We ran r2SCAN+rVV10 on a-Ge32Se8Te60 (remark: a learned potential made the glass; its conductivities tend to be high) and found that its amorphous limit of thermal conductivity (Cahill–Pohl) at 300 K is 0.26 W/(m K), its high-temperature amorphous limit of thermal conductivity (Cahill–Pohl) is 0.26 W/(m K), its vL is 2.34 km s⁻¹ and its shear wave velocity is 1.28 km s⁻¹.
When a-Al0.63Y0.37O1.5 is calculated with r2SCAN+rVV10 (remark: a learned potential made the glass), the amorphous limit of thermal conductivity (Cahill–Pohl) at 300 K is 1.2 W/(m K), the high-temperature amorphous limit of thermal conductivity (Cahill–Pohl) is 1.4 W/(m K), the vL is 6.52 km s⁻¹ and the shear wave velocity is 3.53 km s⁻¹.
We ran r2SCAN+rVV10 on a-As31Ge12Sb9Se48 (remark: a learned potential made the glass; its conductivities tend to be high) and found that its amorphous limit of thermal conductivity (Cahill–Pohl) at 300 K is 0.27 W/(m K), its high-temperature amorphous limit of thermal conductivity (Cahill–Pohl) is 0.27 W/(m K), its vL is 2.27 km s⁻¹ and its shear wave velocity is 1.20 km s⁻¹.
When a-In0.43Ge0.22Sn0.19Si0.16O1.785 is calculated with r2SCAN+rVV10 (remark: a learned potential made the glass), the amorphous limit of thermal conductivity (Cahill–Pohl) at 300 K is 0.91 W/(m K), the high-temperature amorphous limit of thermal conductivity (Cahill–Pohl) is 1.0 W/(m K), the vL is 4.93 km s⁻¹ and the shear wave velocity is 2.57 km s⁻¹.
When amorphous Ti84Pb8W8 oxide is calculated with r2SCAN+rVV10 (remark: a learned potential made the glass), the amorphous limit of thermal conductivity (Cahill–Pohl) at 300 K is 1.0 W/(m K), the high-temperature amorphous limit of thermal conductivity (Cahill–Pohl) is 1.2 W/(m K), the vL is 5.36 km s⁻¹ and the shear wave velocity is 2.82 km s⁻¹.
When a-Ge6Se74Te20 is calculated with r2SCAN+rVV10 (remark: a learned potential made the glass; its conductivities tend to be high), the amorphous limit of thermal conductivity (Cahill–Pohl) at 300 K is 0.24 W/(m K), the high-temperature amorphous limit of thermal conductivity (Cahill–Pohl) is 0.24 W/(m K), the vL is 2.09 km s⁻¹ and the shear wave velocity is 1.10 km s⁻¹.
When amorphous As30Te59Se11 is calculated with r2SCAN+rVV10 (remark: a learned potential made the glass; its conductivities tend to be high), the amorphous limit of thermal conductivity (Cahill–Pohl) at 300 K is 0.24 W/(m K), the high-temperature amorphous limit of thermal conductivity (Cahill–Pohl) is 0.24 W/(m K), the vL is 2.16 km s⁻¹ and the shear wave velocity is 1.17 km s⁻¹.
We ran r2SCAN+rVV10 on a-Ge0.25S0.75 (remark: a learned potential made the glass; its conductivities tend to be high) and found that its amorphous limit of thermal conductivity (Cahill–Pohl) at 300 K is 0.31 W/(m K), its high-temperature amorphous limit of thermal conductivity (Cahill–Pohl) is 0.31 W/(m K), its vL is 2.46 km s⁻¹ and its shear wave velocity is 1.40 km s⁻¹.
We ran r2SCAN+rVV10 on a-Y0.83Si0.17OxNy (N/(N+O) = 0.43) (remark: a learned potential made the glass) and found that its amorphous limit of thermal conductivity (Cahill–Pohl) at 300 K is 0.98 W/(m K), its high-temperature amorphous limit of thermal conductivity (Cahill–Pohl) is 1.1 W/(m K), its vL is 5.89 km s⁻¹ and its shear wave velocity is 3.06 km s⁻¹.
When a-Al0.56Lu0.33Ti0.11O1.555 is calculated with r2SCAN+rVV10 (remark: a learned potential made the glass), the amorphous limit of thermal conductivity (Cahill–Pohl) at 300 K is 1.1 W/(m K), the high-temperature amorphous limit of thermal conductivity (Cahill–Pohl) is 1.2 W/(m K), the vL is 5.60 km s⁻¹ and the shear wave velocity is 2.98 km s⁻¹.
We ran r2SCAN+rVV10 on amorphous Ge34Se46Te20 (remark: a learned potential made the glass; its conductivities tend to be high) and found that its amorphous limit of thermal conductivity (Cahill–Pohl) at 300 K is 0.27 W/(m K), its high-temperature amorphous limit of thermal conductivity (Cahill–Pohl) is 0.27 W/(m K), its vL is 2.27 km s⁻¹ and its shear wave velocity is 1.27 km s⁻¹.
We ran r2SCAN+rVV10 on a-Hf0.4Y0.23Al0.21Zr0.16OxNy (N/(N+O) = 0.07) (remark: a learned potential made the glass) and found that its amorphous limit of thermal conductivity (Cahill–Pohl) at 300 K is 1.0 W/(m K), its high-temperature amorphous limit of thermal conductivity (Cahill–Pohl) is 1.1 W/(m K), its vL is 5.43 km s⁻¹ and its shear wave velocity is 2.82 km s⁻¹.
We ran r2SCAN+rVV10 on amorphous Ga43Sn40Zn17 oxide (remark: a learned potential made the glass) and found that its amorphous limit of thermal conductivity (Cahill–Pohl) at 300 K is 1.0 W/(m K), its high-temperature amorphous limit of thermal conductivity (Cahill–Pohl) is 1.1 W/(m K), its vL is 5.35 km s⁻¹ and its shear wave velocity is 2.76 km s⁻¹.
When a-Ga17S33Te50 is calculated with r2SCAN+rVV10 (remark: a learned potential made the glass; the alloy has partly unmixed; its conductivities tend to be high), the amorphous limit of thermal conductivity (Cahill–Pohl) at 300 K is 0.31 W/(m K), the high-temperature amorphous limit of thermal conductivity (Cahill–Pohl) is 0.31 W/(m K), the vL is 2.57 km s⁻¹ and the shear wave velocity is 1.42 km s⁻¹.
We ran r2SCAN+rVV10 on a-Si0.94Ca0.06O1.94 (remark: a learned potential made the glass) and found that its amorphous limit of thermal conductivity (Cahill–Pohl) at 300 K is 1.0 W/(m K), its high-temperature amorphous limit of thermal conductivity (Cahill–Pohl) is 1.2 W/(m K), its vL is 5.85 km s⁻¹ and its shear wave velocity is 3.48 km s⁻¹.
When a-S17Sn9Te74 is calculated with r2SCAN+rVV10 (remark: a learned potential made the glass; its conductivities tend to be high), the amorphous limit of thermal conductivity (Cahill–Pohl) at 300 K is 0.24 W/(m K), the high-temperature amorphous limit of thermal conductivity (Cahill–Pohl) is 0.24 W/(m K), the vL is 2.19 km s⁻¹ and the shear wave velocity is 1.21 km s⁻¹.
When amorphous Ta90Ti10 oxide is calculated with r2SCAN+rVV10 (remark: a learned potential made the glass), the amorphous limit of thermal conductivity (Cahill–Pohl) at 300 K is 0.77 W/(m K), the high-temperature amorphous limit of thermal conductivity (Cahill–Pohl) is 0.83 W/(m K), the vL is 4.02 km s⁻¹ and the shear wave velocity is 2.27 km s⁻¹.
When a-B0.61H0.23N0.16 (2.078 g/cm3) is calculated with r2SCAN+rVV10 (remark: a learned potential made the glass), the amorphous limit of thermal conductivity (Cahill–Pohl) at 300 K is 1.9 W/(m K), the high-temperature amorphous limit of thermal conductivity (Cahill–Pohl) is 3.6 W/(m K), the vL is 11.0 km s⁻¹ and the shear wave velocity is 6.49 km s⁻¹.
We ran r2SCAN+rVV10 on a-Ga12Se74Te14 (remark: a learned potential made the glass; its conductivities tend to be high) and found that its amorphous limit of thermal conductivity (Cahill–Pohl) at 300 K is 0.26 W/(m K), its high-temperature amorphous limit of thermal conductivity (Cahill–Pohl) is 0.26 W/(m K), its vL is 2.22 km s⁻¹ and its shear wave velocity is 1.18 km s⁻¹.
When amorphous Hf53La38Zr9 oxide is calculated with r2SCAN+rVV10 (remark: a learned potential made the glass), the amorphous limit of thermal conductivity (Cahill–Pohl) at 300 K is 0.82 W/(m K), the high-temperature amorphous limit of thermal conductivity (Cahill–Pohl) is 0.90 W/(m K), the vL is 4.66 km s⁻¹ and the shear wave velocity is 2.36 km s⁻¹.
When a-Ge8S66Sb26 is calculated with r2SCAN+rVV10 (remark: a learned potential made the glass; its conductivities tend to be high), the amorphous limit of thermal conductivity (Cahill–Pohl) at 300 K is 0.32 W/(m K), the high-temperature amorphous limit of thermal conductivity (Cahill–Pohl) is 0.33 W/(m K), the vL is 2.59 km s⁻¹ and the shear wave velocity is 1.41 km s⁻¹.
When a-Hf0.46Si0.39La0.15O1.925 is calculated with r2SCAN+rVV10 (remark: a learned potential made the glass), the amorphous limit of thermal conductivity (Cahill–Pohl) at 300 K is 0.85 W/(m K), the high-temperature amorphous limit of thermal conductivity (Cahill–Pohl) is 0.93 W/(m K), the vL is 4.60 km s⁻¹ and the shear wave velocity is 2.46 km s⁻¹.
When amorphous As6Se94 is calculated with r2SCAN+rVV10 (remark: a learned potential made the glass; its conductivities tend to be high), the amorphous limit of thermal conductivity (Cahill–Pohl) at 300 K is 0.22 W/(m K), the high-temperature amorphous limit of thermal conductivity (Cahill–Pohl) is 0.23 W/(m K), the vL is 1.97 km s⁻¹ and the shear wave velocity is 1.02 km s⁻¹.
When a-Zn0.66In0.29Si0.05O1.195 is calculated with r2SCAN+rVV10 (remark: a learned potential made the glass), the amorphous limit of thermal conductivity (Cahill–Pohl) at 300 K is 0.92 W/(m K), the high-temperature amorphous limit of thermal conductivity (Cahill–Pohl) is 1.0 W/(m K), the vL is 4.98 km s⁻¹ and the shear wave velocity is 2.46 km s⁻¹.